orthorhombic BiCuS$_{3}$ in No. 62
functional: r2SCAN
average Bader volume per Bi atom: 22.3 Å3
average Bader volume per Cu atom: 14.2 Å3
average Bader volume per S atom: 25.7 Å3

orthorhombic K$_{2}$PbCu(NO$_{2}$)$_{6}$ in No. 69
functional: r2SCAN+U
average Bader volume per K atom: 21.4 Å3
average Bader volume per Pb atom: 19.8 Å3
average Bader volume per Cu atom: 9.8 Å3
average Bader volume per N atom: 8.2 Å3
average Bader volume per O atom: 15.1 Å3

tetragonal Hg$_{2}$PuF$_{8}$ in No. 82
functional: r2SCAN+U
average Bader volume per Hg atom: 18.4 Å3
average Bader volume per Pu atom: 14.8 Å3
average Bader volume per F atom: 14.2 Å3

hexagonal TiIrAl in No. 189
functional: r2SCAN
average Bader volume per Ti atom: 9.8 Å3
average Bader volume per Ir atom: 28.7 Å3
average Bader volume per Al atom: 6.8 Å3